DFT results

r2SCAN shifted to the HSE06 gap run on trigonal Cs₃Sc(AsO₄)₂ in #164 finished: refractive index at long wavelengths = 1.74, electronic permittivity = 3.02, refractive index at 589 nm = 1.76, birefringence at long wavelengths = 0.029, birefringence at 589 nm = 0.031, Abbe number = 51
r2SCAN shifted to the HSE06 gap run on RbP4N7 in Pnma finished: refractive index at long wavelengths = 1.95, electronic permittivity = 3.80, refractive index at 589 nm = 1.98, birefringence at long wavelengths = 0.037, birefringence at 589 nm = 0.041, Abbe number = 48
r2SCAN shifted to the HSE06 gap run on CuSbOSe in Aem2 finished: refractive index at long wavelengths = 3.11, electronic permittivity = 9.70, refractive index at 589 nm = 3.73, birefringence at long wavelengths = 0.187, birefringence at 589 nm = 0.385, onset of direct absorption at 1 per μm = 1.92 eV
r2SCAN+U shifted to the HSE06 gap run on Sr4Sn3VO12 in Fmmm finished: refractive index at long wavelengths = 1.95, electronic permittivity = 3.79, refractive index at 589 nm = 1.99, Abbe number = 32, onset of direct absorption at 1 per μm = 3.00 eV, computed onset above band gap = 0.25 eV